First-principles data

1. ordered K0.5Na0.5Mg0.25Zn0.75P (#42), +2% uniaxial strain along [100]: r2SCAN+D3(BJ)-ATM energy relative to the unstrained structure 2.089 meV/atom, axial stress under uniaxial loading (tensile positive) 1.555 GPa
2. ordered ZnS0.5Te0.5 (#160), +3% biaxial strain in the (10-10) plane: Stillinger-Weber (force field) energy relative to the unstrained structure 17.86 meV/atom, average in-plane stress (tensile positive) 3.714 GPa
3. B2NP (#26), +1.2% biaxial strain in the (001) plane: rSCAN energy relative to the unstrained structure 4.635 meV/atom, average in-plane stress (tensile positive) 7.334 GPa
4. NaIn2GaI4 (#10), +1.5% uniaxial strain along [001]: PBEsol energy relative to the unstrained structure 0.343 meV/atom, axial stress under uniaxial loading (tensile positive) 0.205 GPa